Calculated properties

We ran r²SCAN on half-Heusler ZrCoSb (F-43m, #216) and found that its volume of the conventional unit cell (Z = 4) is 222.9 Å³ and its volume per atom is 18.58 Å³.
We ran PBE on Ag2ZnSiS4 (Pc) and found that its volume of the conventional unit cell is 341.6 Å³ and its number of atoms in the cell is 16.
When Li2SeS (P63mc, #186) is calculated with PBEsol, the volume of the conventional unit cell is 138.1 Å³, the number of formula units Z is 2 and the volume per atom is 17.26 Å³.
We ran PBEsol on TiRuRhZn (P4mm, #99) and found that its volume of the conventional unit cell (4 atoms) is 54.68 Å³.
When GaIn4P2As3 (Imm2, #44) is calculated with SOGGA11, the volume of the conventional unit cell is 531.5 Å³ and the number of formula units Z is 2.
We ran LDA on Hg3SSe2 (I-4m2, #119) and found that its volume of the conventional unit cell (Z = 2) is 323.8 Å³.
When ZrRhAl2 (Cmcm, #63) is calculated with PET-OMat-S (machine-learned potential), the volume of the conventional unit cell is 273.0 Å³ and the number of atoms in the cell is 16.
We ran HSE06 on La4FeCuCo2Ge8 (Cm, #8) and found that its volume of the conventional unit cell is 618.8 Å³ and its number of formula units Z is 2.